Computed values

According to r2SCAN+rVV10, orthorhombic GdTeBr (Pmmn) has a conduction-band effective mass of 3.00 m0. According to DFT-r2SCAN, tetragonal Hf2Ni2GaSb (I-42d) has a conduction-band effective mass of 0.61 m0. According to DFT-HSE06, tetragonal Be2CuAlTe4 (I-42m) has a conduction-band effective mass of 0.39 m0. At the r2SCAN+U level, orthorhombic ferrous selenate (Pmn21) shows a conduction-band effective mass of 0.47 m0. At the r2SCAN+U level, orthorhombic CrAm2SbO7 (Imma) shows a conduction-band effective mass of 4.20 m0. At the DFT-r2SCAN level, monoclinic ScMnCl5 (C2/c) (remark: doubtful) shows a conduction-band effective mass of 2.05 m0. According to LAK, tetragonal selenium(VI) oxide (P-421c) (6 GPa) has a conduction-band effective mass of 0.51 m0. According to r2SCAN+rVV10, monoclinic Ba3Ga2Se6 (C2/c) has a conduction-band effective mass of 0.78 m0.